Calculated properties

1. La3Rh2Zn2Si4 (Immm): r2SCAN meta-GGA cell volume (Z = 2) 446.2 Å³
2. paolovite (Pd2Sn): r2SCAN meta-GGA cell volume (12 atoms) 201.7 Å³
3. Sc4AsS3 (I4/mmm): r2SCAN meta-GGA cell volume (16 atoms) 295.4 Å³
4. BeHg4STe4 (Imm2): PET-OMat-S (machine-learned potential) cell volume (Z = 2) 629.9 Å³
5. LaAu3Ge (Cm): DFT (PBEsol) cell volume (10 atoms) 209.0 Å³, volume per atom 20.90 Å³
6. PdAl3 (Cmcm): DFT (PBEsol) cell volume 252.0 Å³, number of atoms in the cell 16, volume per atom 15.75 Å³
7. HfMo2N3 (P-3m1): PBE+rVV10L cell volume 63.58 Å³, number of formula units Z 1
8. Sn2SiGeO8 (Imm2): rigid-ion Morse (force field) cell volume 250.8 Å³, number of formula units Z 2